DFT results

With r²SCAN, we obtain for monoclinic Sr2SiO4 (absolute temperature 600 K) a κ_lat (a axis) of 1.1 W/m·K, a phonon thermal conductivity along b of 1.5 W/m·K and a LTC along the c-axis of 1.1 W/m·K.
Calculations on Tb2OS2 (space group P21/c, No. 14) (absolute temperature 300 K) with r²SCAN yield a median mean free path of heat-carrying phonons of 44 nm, a κ-weighted median phonon speed of 2.3 km/s and a median lifetime of heat-carrying phonons of 17 ps.
With r²SCAN, we obtain for Mo3W2V2 (space group C2/m, No. 12) (remark: metallic, and in good metals electrons carry most of the heat) a Pugh ratio (K/G) of 2.34, a longitudinal acoustic velocity of 5.91 km/s, a transverse sound velocity of 3.08 km/s, a mean sound velocity v_m of 3.45 km/s, a characteristic Debye temperature Θ of 416 K and a theoretical minimum κ_L of 1.1 W/m·K.
With HSE, we obtain for PdBaP2O7 (space group Pnma, No. 62) a computed energy band gap of 2.66 eV.
With r²SCAN, we obtain for La3CuSiS7 (space group P63) (at 600 K) a κ_lat (a axis) of 1.2 W/m·K, a phonon thermal conductivity along b of 1.2 W/m·K and a LTC along the c-axis of 1.7 W/m·K.
Calculations on CrInCl6 (space group C2, No. 5) with r²SCAN yield a cell volume per atom of 25.9 A^3/atom.
With r²SCAN, we obtain for Ca3O2 (space group P4/nmm, No. 129) (remark: the magnetic order is undecided) a site magnetic moment (max.) of 0.10 Bohr magnetons, a saturation magnetisation μ_0M_s of 0.01 T and an absolute spin polarisation at the Fermi level of 50 %.
Calculations on Ba2CuAs2O8 (space group C2/m, No. 12) with r²SCAN+U yield a site magnetic moment (max.) of 0.71 Bohr magnetons, a saturation magnetisation μ_0M_s of 0.00 T and a FM stabilisation energy against the most favourable competing order of -10 meV per magnetic atom.